Crystal, Symmetry, Functional, Result
Ga4Sb3As, "R3m, no. 160", r2SCAN+rVV10, unit cell volume (hexagonal axes) 647.3 Å³; number of formula units Z 3
ScCaSeS, "R3m, no. 160", PET-MAD-S 1.6 (machine-learned potential), unit cell volume (hexagonal axes) 256.8 Å³; number of formula units Z 3
Hg2Mg2Se3Te, "R3m, no. 160", DFT (PBEsol), unit cell volume (hexagonal axes) 697.4 Å³; number of atoms in the cell 24; volume per atom 29.06 Å³
Pb3HgTe4, C2/m, DFT (r2SCAN), conventional cell volume 533.9 Å³; number of atoms in the cell 16; volume per atom 33.37 Å³
Tl2NbSCl5, I4mm, PET-MAD-S 1.6 (machine-learned potential), cell volume V (18 atoms) 494.0 Å³
MgRh2In, Fm-3m, DFT (PBEsol), conventional cell volume (16 atoms) 246.3 Å³; volume per atom 15.39 Å³
scheelite-type HfGeO4, -, DFT (r2SCAN), cell volume V 247.9 Å³; number of atoms in the cell 24
Fe3Pt2Ni3, R3m, EAM (force field), "unit cell volume (hexagonal axes, Z = 3) 288.3 Å³"
Ge3P4, P31c, DFT (r2SCAN), unit-cell volume 617.3 Å³; number of formula units Z 4
Cd2SSe, "R3m, no. 160", DFT (PBEsol), volume of the conventional unit cell (hexagonal axes) 315.1 Å³; number of atoms in the cell 12
GaCd2LiSe3S, "Cc, no. 9", PET-OMat-S+D3(BJ) (machine-learned potential), volume of the conventional unit cell 791.1 Å³; number of atoms in the cell 32; volume per atom 24.72 Å³
Ni2SrAs2, "I4/mmm, no. 139", MACE-MPA-0 (machine-learned potential), unit-cell volume 179.5 Å³; number of formula units Z 2; volume per atom 17.95 Å³